DFT results

ScPdNdTe3 (P2_1/m)
functional: r2SCAN+rVV10
EFG V_zz (Pd): 2.03 ×10²¹ V/m²
Pd-site field-gradient asymmetry parameter: 0.34
Pd quadrupolar coupling constant C_Q (absolute value): 32.3 MHz
highest ν_NQR(Pd): 9.50 MHz
EFG V_zz (Sc): 0.64 ×10²¹ V/m²
Sc-site field-gradient asymmetry parameter: 0.94

Bi2In2Au3 (C2/m)
functional: r2SCAN+rVV10
EFG V_zz (In): -5.12 ×10²¹ V/m²
In-site field-gradient asymmetry parameter: 0.42
In quadrupolar coupling constant C_Q (absolute value): 95.5 MHz
highest ν_NQR(In): 15.7 MHz
EFG V_zz (Bi): 17.2 ×10²¹ V/m²
Bi-site field-gradient asymmetry parameter: 0.02

C12H9ClMnN8 (P-1)
functional: r2SCAN+rVV10
EFG V_zz (Mn): 2.29 ×10²¹ V/m²
Mn-site field-gradient asymmetry parameter: 0.69
Mn quadrupolar coupling constant C_Q (absolute value): 18.3 MHz
highest ν_NQR(Mn): 5.09 MHz
EFG V_zz (Cl): 34.7 ×10²¹ V/m²
Cl-site field-gradient asymmetry parameter: 0.14

Mo3WTe2Se6 (P-6m2)
functional: r2SCAN+rVV10
EFG V_zz (W): -19.1 ×10²¹ V/m²
W-site field-gradient asymmetry parameter: 0.00
EFG V_zz (Te): -19.2 ×10²¹ V/m²
Te-site field-gradient asymmetry parameter: 0.00

YSbTe (I4/mmm)
functional: r2SCAN+rVV10
EFG V_zz (Te): -4.87 ×10²¹ V/m²
Te-site field-gradient asymmetry parameter: 0.00

MgMn5Ti(PO4)6 (P1)
functional: r2SCAN+U
EFG V_zz (Mg): 0.58 ×10²¹ V/m²
Mg-site field-gradient asymmetry parameter: 0.99
Mg quadrupolar coupling constant C_Q (absolute value): 2.80 MHz
highest ν_NQR(Mg): 0.741 MHz
EFG V_zz (Ti): -1.27 ×10²¹ V/m²
Ti-site field-gradient asymmetry parameter: 0.30

Bi3HfNbO9 (P21)
functional: r2SCAN meta-GGA
EFG V_zz (Hf): 10.5 ×10²¹ V/m²
Hf-site field-gradient asymmetry parameter: 0.82
Hf quadrupolar coupling constant C_Q (absolute value): 857 MHz
highest ν_NQR(Hf): 170 MHz
EFG V_zz (Nb): 7.05 ×10²¹ V/m²
Nb-site field-gradient asymmetry parameter: 0.31

BaB2Se4 (Cc)
functional: r2SCAN+rVV10
EFG V_zz (Ba): -6.39 ×10²¹ V/m²
Ba-site field-gradient asymmetry parameter: 0.29
Ba quadrupolar coupling constant C_Q (absolute value): 36.5 MHz
highest ν_NQR(Ba): 18.5 MHz